Simulation summary

[r²SCAN+rVV10] WMoTeSe₃ (space group P6̄m2, no. 187): vibrational entropy (50 K) = 16.8 J/(mol K), vibrational entropy (100 K) = 58.2 J/(mol K), vibrational entropy (200 K) = 134.4 J/(mol K), vibrational entropy (298 K) = 187.8 J/(mol K), vibrational entropy (600 K) = 288.0 J/(mol K), vibrational entropy (1000 K) = 363.6 J/(mol K)
[DFT-r2SCAN] ZnAuF₅ (space group P1̄, no. 2): vibrational entropy (50 K) = 23.8 J/(mol K), vibrational entropy (100 K) = 65.8 J/(mol K), vibrational entropy (200 K) = 139.3 J/(mol K), vibrational entropy (298 K) = 193.9 J/(mol K), vibrational entropy (600 K) = 305.2 J/(mol K), vibrational entropy (1000 K) = 391.3 J/(mol K)
[r²SCAN+U] AuCrF₆ (space group R3̄, no. 148): vibrational entropy (50 K) = 15.2 J/(mol K), vibrational entropy (100 K) = 52.8 J/(mol K), vibrational entropy (200 K) = 128.8 J/(mol K), vibrational entropy (298 K) = 189.6 J/(mol K), vibrational entropy (600 K) = 316.0 J/(mol K), vibrational entropy (1000 K) = 415.2 J/(mol K)
[DFT-r2SCAN] Ga2Al4O9 (space group P-3c1): vibrational entropy (50 K) = 3 J/(mol K), vibrational entropy (100 K) = 22 J/(mol K), vibrational entropy (200 K) = 99 J/(mol K), vibrational entropy (298 K) = 183 J/(mol K), vibrational entropy (600 K) = 392 J/(mol K), vibrational entropy (1000 K) = 570 J/(mol K)